## LaAgMgTe₃ [P2₁/m, #11], at 300 K
r2SCAN+rVV10 results
ω at 50% κ_ph accumulation: 28 cm^-1
ω at 90% κ_ph accumulation: 99 cm^-1

## Pd₃Cd [Pm-3m, #221], on the lattice of Pd3In
r2SCAN-L results
remark: doubtful
average v_F: 3.140 10⁵ m/s

## SAt [P-1, #2], on the lattice of SeAt
PET-MAD-S 1.6+D3(BJ) (machine-learned potential) results
remark: doubtful: it relaxed to a cell whose proportions differ from the given one's by over 8%
wavenumber of the lowest-lying optical phonon at the Brillouin zone centre (negative if imaginary): 40.76 cm^-1

## CaLaY2Te4 [P2/m]
r2SCAN+rVV10 results
mean Bader effective charge Q_B of Ca: 1.41 e
mean Bader effective charge Q_B of La: 1.46 e
mean Bader effective charge Q_B of Y: 1.67 e
mean Bader effective charge Q_B of Te: -1.55 e

## FeIr₂ [Cmcm, #63]
r²SCAN results
EFG V_zz (Fe): 0.79 ×10²¹ V/m²

## EuGa2Se2S2 [Cccm]
r2SCAN+rVV10 results
first-neighbor distance r(Ga–S): 2.27 Å
first-neighbor distance r(Ga–Se): 2.42 Å
first-neighbor distance r(Eu–S): 3.12 Å

## BaSrFeO₄ [Cmcm, #63]
r²SCAN results
remark: doubtful
spin polarisation of the electronic states near the Fermi level: 21.94 %

## Zr₅C₃As₂ [R-3m, #166], (0001) slab, top layer a half layer of As, then Zr and C
r²SCAN results
workfunction: 5.6 eV

## Ba3CaBi2O9 [Immm]
r²SCAN results
mean Bader effective charge Q_B of Ba: 1.61 e
mean Bader effective charge Q_B of Ca: 1.57 e
mean Bader effective charge Q_B of Bi: 2.59 e
mean Bader effective charge Q_B of O: -1.29 e

## Re3Ge [I4/mmm]
PET-OMat-S (machine-learned potential) results
remark: doubtful: the cell is unstable against strain in DFT
elastic constant C11: 271.8 GPa
elastic constant C12: 332.4 GPa
elastic constant C13: 263.2 GPa
elastic constant C33: 303.4 GPa
elastic constant C44: 22.10 GPa

## WMo₁₄Al [P4/mmm, #123]
r²SCAN results
EFG V_zz (W): -3.24 ×10²¹ V/m²
quadrupole asymmetry parameter for tungsten: 0.00
EFG V_zz (Al): -0.06 ×10²¹ V/m²
quadrupole asymmetry parameter for aluminum: 0.00
magnitude of e²qQ/h at the Al site: 0.230 MHz
frequency of the uppermost Al NQR line: 0.069 MHz

## TiPtTe₄ [P2/m, #10]
r2SCAN+D3(BJ) results
average distance from the Te site to its 3 nearest neighbors: 2.740 Å

## LaOsGe₃ [I4mm, #107], (100) slab, 13.2 Å film
WC results
workfunction: 4.0 eV

## YbPd₅Ga₂ [I4/mmm, #139]
r²SCAN results
magnetization M: 0.0 μB/atom

## In₂ZrCl₆ [P-3m1, #164]
SCAN+rVV10 results
mean atomic volume: 27 Å^3/atom

## ZnGa₂GeN₄ [I-42m, #121], N-site C
DD-RSH-CAM results
(+/0) thermodynamic transition level above the valence band edge: 0.14 eV
(+/0) thermodynamic transition level below the conduction band edge: 3.29 eV
(0/−) thermodynamic transition level above the valence band edge: 1.69 eV
(0/−) thermodynamic transition level below the conduction band edge: 1.74 eV